{"compound": "layered hexagonal MoMgN2", "system": "Mo 3d core level, reference: molybdenum, in space group 229", "method": "DFT-r2SCAN", "binding energy relative to the valence band maximum [eV]": 229.71, "ΔBE [eV]": 1.81, "core-level binding energy shift due to initial-state effects [eV]": 1.37, "final-state screening contribution to the chemical shift [eV]": 0.45}
{"compound": "Zr2Mg", "space_group": "R-3m", "method": "DFT-r2SCAN", "CIE L*": 81, "a* coordinate in CIELAB color space": 3, "b*": -2, "C*": 4}
{"compound": "AuPt3(110) surface", "space_group": "P4/mmm", "system": "7.9 Å thick film", "method": "vdW-DF3-opt1", "work function [eV]": 5.83}
{"compound": "V8TeSe3", "space_group": "I4mm", "method": "rVV10", "ΔEf [eV/atom]": -0.32}
{"compound": "Ti5Al3", "space_group": "Cmmm", "method": "DFT-r2SCAN", "V/N [A^3/atom]": 16.4}
{"compound": "BiSbTe2S", "space_group": "R3m", "method": "r²SCAN+rVV10", "ΔEf [eV/atom]": -0.26}
{"compound": "Hf3Ba2S8", "space_group": "C2/m", "method": "r²SCAN+rVV10", "static dielectric constant for point-charge screening": 16.8}
{"compound": "NiWSi", "space_group": "Pnma", "method": "DFT-r2SCAN", "ΔEf [eV/atom]": -0.35}
{"compound": "CoMgSr3O6", "space_group": "C2/c", "method": "DFT-HSE06", "largest unsigned sphere-projected magnetic moment among cobalt sites [μ_B]": 1.06}
{"compound": "C16H16CdN6O8", "space_group": "P-1", "method": "DFT-HSE06", "optical permittivity ε_opt": 2.83, "n": 1.68, "linear birefringence": 0.252, "below-gap reflectance": 0.065, "electronic part of the polarisability (αel) [Å³ per formula unit]": 38.8}
{"compound": "Zn2CdMgSe4", "space_group": "I-4", "method": "DFT-HSE06", "ΔEf [eV/atom]": -0.97}
{"compound": "PtPdNiMo", "space_group": "P4mm", "method": "DFT-r2SCAN", "V/N [A^3/atom]": 14.0}
{"compound": "Hf2FeLaN4", "space_group": "Cmcm", "method": "DFT-r2SCAN", "largest magnetic moment from the spin density integrated over an atomic sphere [μ_B]": 2.16}
{"compound": "Zr2GaSb3", "space_group": "P-4m2", "method": "DFT-r2SCAN", "Sb 5s-band center vs. EF (occupied states) [eV]": -9.36, "Sb 5p orbital occupancy per atom": 3.4, "Sb 5p-band center vs. EF (occupied states) [eV]": -2.80}
{"compound": "Hf2ZrCu6", "space_group": "P6/mmm", "system": "neutral Hf vacancy, Hf-rich", "method": "DFT-r2SCAN", "defect formation energy [eV]": 2.76}
{"compound": "TcMgF6", "space_group": "P-31c", "method": "DFT-r2SCAN", "mean Tc spin magnetic moment including the spin polarization it induces [μ_B]": 3}